First-principles data

| Crystal | Symmetry | Theory | Result |
|---|---|---|---|
| LaScGa2Al2 intermetallic | #164 | r2SCAN | ħω_p 3.66 eV; rms electron group velocity at EF 4.42 ×10⁵ m/s; λ × ρ0 17.3 ×10⁻¹⁶ Ω m²; minimum plasma frequency 3.53 eV; ħω_p (max) 3.72 eV; ρλ along the most favorable axis 17.1 ×10⁻¹⁶ Ω m² |
| LaMg3Ir2 intermetallic | #12 | r2SCAN | ħω_p 2.85 eV; rms electron group velocity at EF 4.16 ×10⁵ m/s; λ × ρ0 27.7 ×10⁻¹⁶ Ω m²; minimum plasma frequency 2.41 eV; ħω_p (max) 3.37 eV; ρλ along the most favorable axis 19.7 ×10⁻¹⁶ Ω m² |
| MnMo4SiB2 | #140 | r2SCAN | ħω_p 2.70 eV; rms electron group velocity at EF 2.54 ×10⁵ m/s; λ × ρ0 18.9 ×10⁻¹⁶ Ω m²; minimum plasma frequency 2.60 eV; ħω_p (max) 2.87 eV; ρλ along the most favorable axis 17.2 ×10⁻¹⁶ Ω m² |
| Cs2Au2Cd3 intermetallic | #12 | r2SCAN | ħω_p 3.69 eV; rms electron group velocity at EF 7.16 ×10⁵ m/s; λ × ρ0 28.3 ×10⁻¹⁶ Ω m²; minimum plasma frequency 1.74 eV; ħω_p (max) 4.80 eV; ρλ along the most favorable axis 18.0 ×10⁻¹⁶ Ω m² |
| palladium copper antimonide (Pd14CuSb) | #38 | r2SCAN | ħω_p 3.22 eV; rms electron group velocity at EF 2.28 ×10⁵ m/s; λ × ρ0 13.1 ×10⁻¹⁶ Ω m²; minimum plasma frequency 2.50 eV; ħω_p (max) 3.68 eV; ρλ along the most favorable axis 10.2 ×10⁻¹⁶ Ω m² |
| La2NiPt3Al4 intermetallic | #115 | r2SCAN | ħω_p 4.14 eV; rms electron group velocity at EF 4.10 ×10⁵ m/s; λ × ρ0 12.7 ×10⁻¹⁶ Ω m²; minimum plasma frequency 2.58 eV; ħω_p (max) 4.74 eV; ρλ along the most favorable axis 9.66 ×10⁻¹⁶ Ω m² |
| Mn5Pt6Cu intermetallic | #71 | r2SCAN | ħω_p 3.09 eV; rms electron group velocity at EF 5.49 ×10⁵ m/s; λ × ρ0 30.4 ×10⁻¹⁶ Ω m²; minimum plasma frequency 2.31 eV; ħω_p (max) 3.66 eV; ρλ along the most favorable axis 22.7 ×10⁻¹⁶ Ω m² |
| La3Rh7Cu2 intermetallic | #166 | r2SCAN | ħω_p 2.84 eV; rms electron group velocity at EF 2.91 ×10⁵ m/s; λ × ρ0 19.1 ×10⁻¹⁶ Ω m²; minimum plasma frequency 1.79 eV; ħω_p (max) 3.24 eV; ρλ along the most favorable axis 15.1 ×10⁻¹⁶ Ω m² |
| yttrium ruthenium germanide (Y2RuGe) | #38 | r2SCAN | ħω_p 2.94 eV; rms electron group velocity at EF 3.98 ×10⁵ m/s; λ × ρ0 23.9 ×10⁻¹⁶ Ω m²; minimum plasma frequency 2.13 eV; ħω_p (max) 3.34 eV; ρλ along the most favorable axis 19.0 ×10⁻¹⁶ Ω m² |
| Sr2NiRuZn6 intermetallic | #166 | r2SCAN | ħω_p 3.15 eV; rms electron group velocity at EF 4.44 ×10⁵ m/s; λ × ρ0 23.0 ×10⁻¹⁶ Ω m²; minimum plasma frequency 3.08 eV; ħω_p (max) 3.19 eV; ρλ along the most favorable axis 22.2 ×10⁻¹⁶ Ω m² |
| magnesium palladium platinum antimonide (MgPd4PtSb) | #123 | r2SCAN | ħω_p 4.68 eV; rms electron group velocity at EF 7.49 ×10⁵ m/s; λ × ρ0 17.6 ×10⁻¹⁶ Ω m²; minimum plasma frequency 4.24 eV; ħω_p (max) 5.46 eV; ρλ along the most favorable axis 13.6 ×10⁻¹⁶ Ω m² |
| ZrFe4In intermetallic | #216 | r2SCAN | ħω_p 2.81 eV; rms electron group velocity at EF 2.13 ×10⁵ m/s; λ × ρ0 16.3 ×10⁻¹⁶ Ω m²; spin polarization P of the electric current 39 % |
| Hf5Ga intermetallic | #65 | r2SCAN | ħω_p 3.24 eV; rms electron group velocity at EF 2.90 ×10⁵ m/s; λ × ρ0 14.5 ×10⁻¹⁶ Ω m²; minimum plasma frequency 3.10 eV; ħω_p (max) 3.40 eV; ρλ along the most favorable axis 12.4 ×10⁻¹⁶ Ω m² |
| yttrium nickel germanide (Y3Ni7Ge4) | #12 | r2SCAN | ħω_p 2.83 eV; rms electron group velocity at EF 2.79 ×10⁵ m/s; λ × ρ0 18.3 ×10⁻¹⁶ Ω m²; minimum plasma frequency 2.20 eV; ħω_p (max) 3.53 eV; ρλ along the most favorable axis 12.4 ×10⁻¹⁶ Ω m² |
| barium silver zirconium oxide (Ba4AgZr3O12) | #229 | r2SCAN | ħω_p 2.43 eV; rms electron group velocity at EF 4.35 ×10⁵ m/s; λ × ρ0 38.9 ×10⁻¹⁶ Ω m² |
| Ni6RhZn intermetallic | #123 | r2SCAN | ħω_p 5.59 eV; rms electron group velocity at EF 4.35 ×10⁵ m/s; λ × ρ0 8.72 ×10⁻¹⁶ Ω m²; minimum plasma frequency 5.26 eV; ħω_p (max) 5.75 eV; ρλ along the most favorable axis 7.88 ×10⁻¹⁶ Ω m² |
| yttrium neptunium plutonium nitride (Y3NpPu2N6) | #12 | r2SCAN | ħω_p 0.85 eV; rms electron group velocity at EF 1.42 ×10⁵ m/s; λ × ρ0 143 ×10⁻¹⁶ Ω m²; minimum plasma frequency 0.62 eV; ħω_p (max) 0.97 eV; ρλ along the most favorable axis 109 ×10⁻¹⁶ Ω m² |
| ordered Mg0.75Zn0.25Cu2 | #160 | r2SCAN | ħω_p 6.78 eV; rms electron group velocity at EF 8.05 ×10⁵ m/s; λ × ρ0 9.41 ×10⁻¹⁶ Ω m²; minimum plasma frequency 6.70 eV; ħω_p (max) 6.93 eV; ρλ along the most favorable axis 9.19 ×10⁻¹⁶ Ω m² |
| Fe2RhCu intermetallic | #65 | r2SCAN | ħω_p 5.82 eV; rms electron group velocity at EF 5.40 ×10⁵ m/s; λ × ρ0 9.31 ×10⁻¹⁶ Ω m²; minimum plasma frequency 5.51 eV; ħω_p (max) 6.18 eV; ρλ along the most favorable axis 8.21 ×10⁻¹⁶ Ω m² |
| Rh7In intermetallic | #225 | r2SCAN | ħω_p 7.20 eV; rms electron group velocity at EF 5.36 ×10⁵ m/s; λ × ρ0 5.35 ×10⁻¹⁶ Ω m² |
| K2NiBr6 | Fm-3m | r2SCAN+U+rVV10 | ħω_p 1.73 eV; rms electron group velocity at EF 2.49 ×10⁵ m/s; λ × ρ0 44.8 ×10⁻¹⁶ Ω m²; spin polarization P of the electric current 91 % |
| calcium palladium vanadium oxide (CaPd3V4O12) | #148 | r2SCAN+U | ħω_p 0.24 eV; rms electron group velocity at EF 0.79 ×10⁵ m/s; λ × ρ0 809 ×10⁻¹⁶ Ω m²; minimum plasma frequency 0.21 eV; ħω_p (max) 0.28 eV; ρλ along the most favorable axis 655 ×10⁻¹⁶ Ω m² |
| HfCoPt2 intermetallic | #139 | r2SCAN | ħω_p 4.65 eV; rms electron group velocity at EF 5.52 ×10⁵ m/s; λ × ρ0 14.0 ×10⁻¹⁶ Ω m²; minimum plasma frequency 4.17 eV; ħω_p (max) 5.49 eV; ρλ along the most favorable axis 9.69 ×10⁻¹⁶ Ω m² |
| thallium iron uranium selenide (TlFeUSe3) | #63 | r2SCAN+rVV10 | ħω_p 1.68 eV; rms electron group velocity at EF 2.39 ×10⁵ m/s; λ × ρ0 45.9 ×10⁻¹⁶ Ω m²; minimum plasma frequency 0.58 eV; ħω_p (max) 2.17 eV; ρλ along the most favorable axis 27.5 ×10⁻¹⁶ Ω m² |
| BaAgIn3 intermetallic | #107 | r2SCAN | ħω_p 5.18 eV; rms electron group velocity at EF 8.66 ×10⁵ m/s; λ × ρ0 16.1 ×10⁻¹⁶ Ω m²; minimum plasma frequency 4.45 eV; ħω_p (max) 5.52 eV; ρλ along the most favorable axis 14.1 ×10⁻¹⁶ Ω m² |
| scandium tin germanide (Sc4SnGe2) | #122 | r2SCAN | ħω_p 0.87 eV; rms electron group velocity at EF 2.01 ×10⁵ m/s; λ × ρ0 180 ×10⁻¹⁶ Ω m²; minimum plasma frequency 0.81 eV; ħω_p (max) 0.97 eV; ρλ along the most favorable axis 138 ×10⁻¹⁶ Ω m² |
| ScZr2Au intermetallic | #99 | r2SCAN | ħω_p 3.02 eV; rms electron group velocity at EF 3.31 ×10⁵ m/s; λ × ρ0 19.5 ×10⁻¹⁶ Ω m²; minimum plasma frequency 2.75 eV; ħω_p (max) 3.14 eV; ρλ along the most favorable axis 18.5 ×10⁻¹⁶ Ω m² |
| Ca2Pt3Sb | R-3m | r2SCAN | ħω_p 5.18 eV; rms electron group velocity at EF 7.58 ×10⁵ m/s; λ × ρ0 14.9 ×10⁻¹⁶ Ω m²; minimum plasma frequency 4.07 eV; ħω_p (max) 6.89 eV; ρλ along the most favorable axis 9.62 ×10⁻¹⁶ Ω m² |
| ScMg2Pd9 intermetallic | #123 | r2SCAN | ħω_p 4.68 eV; rms electron group velocity at EF 3.60 ×10⁵ m/s; λ × ρ0 9.95 ×10⁻¹⁶ Ω m²; minimum plasma frequency 4.42 eV; ħω_p (max) 4.81 eV; ρλ along the most favorable axis 9.74 ×10⁻¹⁶ Ω m² |
| YbAg2 intermetallic | #74 | r2SCAN | ħω_p 4.01 eV; rms electron group velocity at EF 5.12 ×10⁵ m/s; λ × ρ0 16.7 ×10⁻¹⁶ Ω m²; minimum plasma frequency 3.74 eV; ħω_p (max) 4.49 eV; ρλ along the most favorable axis 13.0 ×10⁻¹⁶ Ω m² |
| Rh2FeGa | Fm-3m | r2SCAN | ħω_p 4.47 eV; rms electron group velocity at EF 3.02 ×10⁵ m/s; λ × ρ0 14.3 ×10⁻¹⁶ Ω m²; spin polarization P of the electric current 82 % |
| Rh2Pd3Pt2 intermetallic | #2 | r2SCAN | ħω_p 5.23 eV; rms electron group velocity at EF 3.70 ×10⁵ m/s; λ × ρ0 7.77 ×10⁻¹⁶ Ω m²; minimum plasma frequency 4.81 eV; ħω_p (max) 5.58 eV; ρλ along the most favorable axis 6.95 ×10⁻¹⁶ Ω m² |